Simulation summary

GGA-PBEsol gives B2 TlY a directionally averaged linear coefficient of thermal expansion (CTE) at room temperature of 15.98 ×10⁻⁶ K⁻¹, an average Grüneisen parameter at room temperature of 1.915, a Cp(300 K) of 51.28 J/(mol K) and an entropy (298.15 K) of 98.52 J/(mol K).